Calculated properties

With r2SCAN meta-GGA, we obtain for Ni$_2$Se$_3$S [P2/m] a net spin moment of 0.00 μB per atom. With HSE06 hybrid DFT, we obtain for SrBe4CdAs4 [P-3m1] a net spin moment of 0.00 μB per atom. Calculations on SrCu$_2$Te$_2$ [Pnma] with r2SCAN meta-GGA yield a net spin moment of 0.00 μB per atom. With vdW-DF3-opt2, we obtain for SrPb3Te2I4 [P-3m1] a net spin moment of 0.00 μB per atom. Calculations on B$_3$PS$_2$ [R3m] with HSE06 hybrid DFT yield a net spin moment of 0.00 μB per atom. With r2SCAN meta-GGA, we obtain for Co$_7$NiCu$_2$ [R$\bar{3}$m] (remark: the magnetic order is undecided) a net spin moment of 1.32 μB per atom. Calculations on inverse Heusler Fe$_2$RhGe with DFT (PBE) yield a net spin moment of 1.26 μB per atom. With r2SCAN meta-GGA, we obtain for Ba$_2$Pt$_3$O$_8$ [R$\bar{3}$m] a net spin moment of 0.00 μB per atom. Calculations on RaSrNH [R-3m] with r²SCAN+rVV10 yield a net spin moment of 0.00 μB per atom. Calculations on Sr$_2$Cu$_2$I [R$\bar{3}$m] with r2SCAN meta-GGA yield a net spin moment of 0.00 μB per atom. With DFT (PBE), we obtain for ThCuSi [P6$_3$/mmc] a net spin moment of 0.00 μB per atom. With r2SCAN meta-GGA, we obtain for MgIrP [Pmc21] a net spin moment of 0.00 μB per atom. Calculations on NaBaAu$_4$ [F$\bar{4}$3m] with r2SCAN meta-GGA yield a net spin moment of 0.00 μB per atom. Calculations on CaVO$_2$(SO$_3$) [P$\bar{1}$] with r2SCAN meta-GGA yield a net spin moment of 0.00 μB per atom. Calculations on FeIn$_2$Se$_4$ [R3m] with r²SCAN+rVV10 yield a net spin moment of 0.00 μB per atom. With r2SCAN meta-GGA, we obtain for NaMoN$_2$ [P6$_3$/mmc] a net spin moment of 0.13 μB per atom. Calculations on KBe$_4$F$_9$ [P$\bar{6}$c2] with r²SCAN0 yield a net spin moment of 0.00 μB per atom. Calculations on Hg$_2$Ta$_2$SeS$_3$ [Pc] with r²SCAN+rVV10 (remark: the magnetic order is undecided) yield a net spin moment of 0.04 μB per atom. With r²SCAN+D4, we obtain for γ-GeSe [P6$_3$mc] a net spin moment of 0.00 μB per atom. With r²SCAN+rVV10, we obtain for α-Pt$_2$Si a net spin moment of 0.00 μB per atom. Calculations on KSbTeO6 [P312] with r2SCAN meta-GGA yield a net spin moment of 0.00 μB per atom. Calculations on CoF$_4$ [I4/m] with r²SCAN+U yield a net spin moment of 0.00 μB per atom. With DFT (PBE), we obtain for Na$_2$ZrCl$_6$ [Pnnm] a net spin moment of 0.00 μB per atom. Calculations on ScB$_2$C$_2$ [Pbam] with DFT (PBE) yield a net spin moment of 0.00 μB per atom.